r²SCAN predicts that NaCu$_2$PdCl$_6$ in R$\bar{3}$, No. 148 has a volume of 22.2 Å^3/atom.

r²SCAN gives MnGe$_{15}$Te$_8$Se$_8$ in P1, No. 1 a volume of 25.7 Å^3/atom.

r²SCAN predicts that PdPtCu$_4$ in Cmcm, No. 63 has a volume of 12.8 Å^3/atom.

r²SCAN gives Mg$_2$Pa$_2$O$_7$ in Fd$\bar{3}$m, No. 227 a volume of 12.6 Å^3/atom.

r²SCAN predicts that LiMn$_2$In in F$\bar{4}$3m, No. 216 has a volume of 16.4 Å^3/atom.

rSCAN predicts that Ga$_2$NP in P3m1, No. 156 (remark: doubtful: the cell isn't fully relaxed) has a volume of 15.6 Å^3/atom.

PET-OMat-S (machine-learned potential) gives MgCoB in P4/nmm a volume of 11.7 Å^3/atom.

GGA-PBEsol gives Mn$_3$Pt$_7$ in C2/m, No. 12 (-2% uniaxial deformation along [010]) a volume of 14.4 Å^3/atom.

r²SCAN+rVV10 gives NaTlO in R$\bar{3}$m, No. 166 a volume of 18.3 Å^3/atom.

r²SCAN+rVV10 gives Ga$_2$Te$_3$ in Cc, No. 9 a volume of 31.2 Å^3/atom.

r²SCAN+rVV10 gives C$_{10}$H$_{11}$Cl$_2$N$_3$Pd in P$\bar{1}$, No. 2 a volume of 10.8 Å^3/atom.

PET-MAD-S 1.6 (machine-learned potential) predicts that MgLuAlO$_4$ in Imma, No. 74 (+2% uniaxial deformation along [010]) has a volume of 11.5 Å^3/atom.